Mn2CoSn3 in Cmmm, orthorhombic, (010) surface, Sn termination above 2 Mn and, on the other side, CoSn termination above Sn by DFT (r2SCAN) => average surface energy 1.00 J/m^2, mean surface stress (f_xx + f_yy)/2 (tension positive) 0.4 N/m
Pt3CuAl2 in P3m1, +2.4% biaxial strain in the (0001) plane by DFT (r2SCAN) => D(E) averaged from about 0.2 eV below to about 0.2 eV above E_F 0.467 states/eV per atom, strain energy 13.24 meV atom⁻¹, direction-averaged in-plane stress σ_ip (positive for tension) 5.738 GPa
LiRh3 in Imm2, orthorhombic by DFT (r2SCAN) => bulk resistivity at room temperature 11 uOhm cm
Na2TeO4 (sodium tellurate) in Pbcn, orthorhombic by r2SCAN+rVV10 => enthalpy of formation -1.6 eV per atom; vs experimental value: Na2TeO4 (phase not stated): formation enthalpy -1.8814 eV/atom (298 K)